* CoPt2Zn (Pmmm): r2SCAN meta-GGA permittivity at 633 nm (ε1) -0.72, permittivity at 633 nm (ε2) 21